DFT results

Ge4As2Te7 (R-3m)
functional: r²SCAN+rVV10
cell volume V (hexagonal axes): 1055 Å³
number of atoms in the cell: 39

CaLaH5 (I4_1md)
functional: r2SCAN meta-GGA
volume of the unit cell: 333.2 Å³
number of formula units Z: 4
volume per atom: 11.90 Å³

YInN2 (P-3m1)
functional: PET-OMat-S (machine-learned potential)
unit cell volume: 166.7 Å³
number of formula units Z: 3

GeSi3 (P3m1)
functional: r2SCAN meta-GGA
unit cell volume: 82.73 Å³
number of formula units Z: 1

neodymium aluminate perovskite (R-3c)
functional: HSEsol
unit cell volume (hexagonal axes, Z = 6): 309.9 Å³

Ti7VC4 (R3m)
functional: TM
conventional cell volume (hexagonal axes, 36 atoms): 464.8 Å³

Sn2ScTaO6 (Pmm2)
functional: DFT-LDA
cell volume (Z = 1): 130.8 Å³

Co2AgAl (Fm-3m)
functional: GGA-PBEsol
unit cell volume (16 atoms): 199.7 Å³

Pt3Rh (P-6m2)
functional: PET-OMat-S (machine-learned potential)
conventional cell volume (4 atoms): 61.07 Å³

Sr2ZnN2 (I4/mmm)
functional: GGA-PBEsol
volume of the conventional unit cell: 184.8 Å³
number of formula units Z: 2

MgCd2Hg2Te5 (R3m)
functional: HSE06 hybrid DFT
volume of the unit cell (hexagonal axes): 1051 Å³
number of formula units Z: 3
volume per atom: 35.02 Å³

La2PNSe4 (P2_1)
functional: r²SCAN+rVV10
unit cell volume: 1885 Å³
number of atoms in the cell: 80
volume per atom: 23.56 Å³

AlGeSi2Te (R-3m)
functional: r²SCAN+rVV10
conventional cell volume (hexagonal axes): 737.7 Å³
number of atoms in the cell: 30

Li2CaMgAl2N4 (P1)
functional: r2SCAN meta-GGA
cell volume (Z = 2): 217.8 Å³

CdHgGeSe4 (I-4)
functional: HSE06 hybrid DFT
cell volume V: 383.2 Å³
number of formula units Z: 2

SrAlGaB2O7 (R3)
functional: optPBE-vdW
volume of the unit cell (hexagonal axes): 529.2 Å³
number of atoms in the cell: 36